Computed values

Within PBEsol, tetragonal RbAgHgSe2 (I-4m2) is found to have an elastic constant C44 of 6.72 GPa, a Poisson's ratio (Hill) of 0.340, a polycrystalline longitudinal sound velocity of 2.456 km/s, an aggregate shear-wave velocity VS of 1.209 km/s and an elastic Debye temperature θD of 135.6 K.